LaVI5O16 (P21/c) by DFT-PBEsol -> formation energy -1.02 eV per atom